{"formula": "Ba2AgSi3", "sg": "Fddd", "case": "point defect Ga_Si, 32h site at (0.11, 0.3, 0.88), under the most favorable growth conditions for the defect", "xc": "r2SCAN with HSE06 band edges", "defect formation energy E^f for a mid-gap Fermi level [eV]": 0.38}
{"formula": "Ga7AlO12", "sg": "P-1", "case": "point defect Pm_Ga, 2i site, fractional coordinates 0.28, 0.04, 0.04, growth regime where this defect forms most readily", "xc": "r2SCAN with HSE06 band edges", "defect formation energy E^f for a mid-gap Fermi level [eV]": 2.04}
{"formula": "Cu3SbS4", "sg": "Pmn21", "case": "W on Sb's site, in the growth that favours it most", "xc": "r2SCAN with HSE06 band edges", "remark": "further charges may be stable", "defect formation energy E^f for a mid-gap Fermi level [eV]": 1.32}
{"formula": "Sr2Zr7O16", "sg": "R-3", "case": "point defect Zr_i, Δμ at the growth limit of lowest defect ΔHf", "xc": "r2SCAN with HSE06 band edges", "remark": "further charges may be stable", "defect formation energy E^f for a mid-gap Fermi level [eV]": 0.08}
{"formula": "Ba2AsSe3Br", "sg": "Pnma", "case": "point defect O_Br, Δμ at the growth limit of lowest defect ΔHf", "xc": "r2SCAN+rVV10 with HSE06 band edges", "remark": "further charges may be stable", "defect formation energy E^f for a mid-gap Fermi level [eV]": 1.80}
{"formula": "CuC2N3 (copper(I) dicyanamide)", "sg": "Cmcm", "case": "point defect V_Cu, chemical potential limit: equilibrium with host decomposition phases", "xc": "r2SCAN+rVV10 with HSE06 band edges", "defect formation energy E^f for a mid-gap Fermi level [eV]": 1.13}
{"formula": "Sm2O2(CN2)", "sg": "P-3m1", "case": "point defect N_i, Δμ at the growth limit of lowest defect ΔHf", "xc": "r2SCAN with HSE06 band edges", "remark": "further charges may be stable", "defect formation energy E^f for a mid-gap Fermi level [eV]": 4.61}
{"formula": "Ba2WO5", "sg": "Pnma", "case": "point defect V_Ba, growth environment most conducive to this defect, lattice site 4c (0.02, 0.25, 0.21)", "xc": "r2SCAN with HSE06 band edges", "remark": "further charges may be stable", "defect formation energy E^f for a mid-gap Fermi level [eV]": 1.13}
{"formula": "B1 quicklime", "case": "point defect Mg_Ca, Δμ at the growth limit of lowest defect ΔHf", "xc": "r2SCAN with HSE06 band edges", "defect formation energy E^f for a mid-gap Fermi level [eV]": 0.73}
{"formula": "Zn2Sn2As3N", "sg": "C2", "case": "point defect O_N, chemical potential limit: equilibrium with host decomposition phases", "xc": "r2SCAN with HSE06 band edges", "defect formation energy E^f for a mid-gap Fermi level [eV]": 0.63}
{"formula": "HgBeS2", "sg": "Pna21", "case": "Li on Be's site, in the growth that favours it most", "xc": "r2SCAN with HSE06 band edges", "remark": "further charges may be stable", "defect formation energy E^f for a mid-gap Fermi level [eV]": 0.24}
{"formula": "C9H5CrNO4", "sg": "P21/c", "case": "N vacancy, in equilibrium with the phases into which the crystal would decompose", "xc": "r2SCAN+rVV10 with HSE06 band edges", "defect formation energy E^f for a mid-gap Fermi level [eV]": 2.19}
{"formula": "Sr2BiV3O11", "sg": "P-1", "case": "point defect Li_Sr, 2i site, fractional coordinates 0.16, 0.61, 0.86, growth regime where this defect forms most readily", "xc": "r2SCAN with HSE06 band edges", "remark": "further charges may be stable", "defect formation energy E^f for a mid-gap Fermi level [eV]": 0.65}
{"formula": "wurtzite cadmium telluride", "case": "point defect Tb_Cd, Δμ at the growth limit of lowest defect ΔHf", "xc": "r2SCAN+rVV10 with HSE06 band edges", "defect formation energy E^f for a mid-gap Fermi level [eV]": 0.86}
{"formula": "CuInW2O8", "sg": "C2/c", "case": "point defect Cu_In, Δμ at the growth limit of lowest defect ΔHf", "xc": "r2SCAN with HSE06 band edges", "remark": "further charges may be stable", "defect formation energy E^f for a mid-gap Fermi level [eV]": -0.31}
{"formula": "Ga7BN8", "sg": "Cm", "case": "point defect N_i, Δμ at the growth limit of lowest defect ΔHf", "xc": "r2SCAN with HSE06 band edges", "remark": "further charges may be stable", "defect formation energy E^f for a mid-gap Fermi level [eV]": 4.00}
{"formula": "NiAs-type barium oxide", "sg": "P63/mmc", "case": "point defect O_i, Δμ at the growth limit of lowest defect ΔHf", "xc": "r2SCAN with HSE06 band edges", "defect formation energy E^f for a mid-gap Fermi level [eV]": 1.31}
{"formula": "MgZnSe2", "sg": "Pmc21", "case": "point defect F_Se, Wyckoff position 2b at (0.5, 0.34, 0.87), most favourable chemical potential limit for the defect", "xc": "r2SCAN+rVV10 with HSE06 band edges", "defect formation energy E^f for a mid-gap Fermi level [eV]": 1.20}
{"formula": "YBS3O12", "sg": "C2/c", "case": "point defect Be_B, Δμ at the growth limit of lowest defect ΔHf", "xc": "r2SCAN with HSE06 band edges", "remark": "further charges may be stable", "defect formation energy E^f for a mid-gap Fermi level [eV]": -0.82}
{"formula": "HfO2 (hafnia)", "sg": "Pca21", "case": "point defect V_O, 4a site at x = 0.13, y = 0.43, z = 0.36, growth conditions giving the lowest defect formation energy", "xc": "r2SCAN with HSE06 band edges", "remark": "further charges may be stable", "defect formation energy E^f for a mid-gap Fermi level [eV]": -0.38}
{"formula": "Ba2CaF6", "sg": "Immm", "case": "point defect La_Ca, Δμ at the growth limit of lowest defect ΔHf", "xc": "r2SCAN with HSE06 band edges", "remark": "further charges may be stable", "defect formation energy E^f for a mid-gap Fermi level [eV]": -2.97}
{"formula": "KLaTe2", "sg": "R-3m", "case": "point defect Sb_Te, Δμ at the growth limit of lowest defect ΔHf", "xc": "r2SCAN+rVV10 with HSE06 band edges", "defect formation energy E^f for a mid-gap Fermi level [eV]": 0.89}
{"formula": "Mg2SnSiAs4", "sg": "I-4", "case": "point defect C_As, Δμ at the growth limit of lowest defect ΔHf", "xc": "r2SCAN+rVV10 with HSE06 band edges", "remark": "further charges may be stable", "defect formation energy E^f for a mid-gap Fermi level [eV]": 2.65}
{"formula": "Mg2Cd3TeS4", "sg": "I-4m2", "case": "N on S's site, site 4f at 0 0.5 0.64, in the growth that favours it most", "xc": "r2SCAN+rVV10 with HSE06 band edges", "remark": "further charges may be stable", "defect formation energy E^f for a mid-gap Fermi level [eV]": 2.14}